## orthorhombic ZnSr₂O₃ (space group Pnma, orthorhombic), self-trapped hole (STH)
r2SCAN meta-GGA results
energy gain of the trapped state over the delocalized state: 0.44 eV
level energy relative to the VBM (E − E_VBM): 1.25 eV
strain energy of the distorted lattice: 0.81 eV